Q: What does r2SCAN+U give for monoclinic FeMoO4 [C2]?
A: The maximum spin moment within an atomic sphere is 3.41 μB and the energy difference E_non-AM − EAM between the most stable non-altermagnetic and altermagnetic orders is -17 meV per magnetic atom.

Q: What does r2SCAN give for monoclinic SrAg2RuF8 [P2/m]?
A: The maximum spin moment within an atomic sphere is 1.12 μB.

Task: estimate the r2SCAN+rVV10 result for monoclinic KTlAgCl6 [C2].
Answer: maximum spin moment within an atomic sphere 0.40 μB

Task: estimate the r2SCAN result for BaLa2CrN4 [Cmcm].
Answer: maximum spin moment within an atomic sphere 1.32 μB

Q: What does r2SCAN+U give for monoclinic KUCl5 [C2/c]?
A: The maximum spin moment within an atomic sphere is 1.87 μB, the mean spin splitting ⟨ΔEs⟩ of the filled bands (topmost 1 eV) is 0.004 eV, the mean spin-splitting energy over the first 1 eV of the unoccupied bands is 0.006 eV and the energy difference E_non-AM − EAM between the most stable non-altermagnetic and altermagnetic orders is 0.0 meV per magnetic atom.

Task: estimate the r2SCAN+U result for Li2VF4 [Imma].
Answer: maximum spin moment within an atomic sphere 2.23 μB, mean spin splitting ⟨ΔEs⟩ of the filled bands (topmost 1 eV) 0.002 eV, mean spin-splitting energy over the first 1 eV of the unoccupied bands 0.014 eV and energy difference E_non-AM − EAM between the most stable non-altermagnetic and altermagnetic orders 0.1 meV per magnetic atom

Q: What does r2SCAN give for Ba6PtRu2O12Cl2 [P-3m1]?
A: The maximum spin moment within an atomic sphere is 1.42 μB.

Task: estimate the r2SCAN result for VNi6Al3 [P21/m].
Answer: maximum spin moment within an atomic sphere 0.93 μB

Q: What does r2SCAN+U+rVV10 give for orthorhombic MoF4 [Fmmm]?
A: The maximum spin moment within an atomic sphere is 1.03 μB.

Q: What does r2SCAN give for hexagonal ScCo6P4 [P-6m2]?
A: The maximum spin moment within an atomic sphere is 0.75 μB.

Task: estimate the r2SCAN result for rhombohedral Li3Pa3HfSe8 [R-3m].
Answer: maximum spin moment within an atomic sphere 1.27 μB

Task: estimate the r2SCAN result for orthorhombic MoCo2Ru [Pmm2].
Answer: maximum spin moment within an atomic sphere 1.46 μB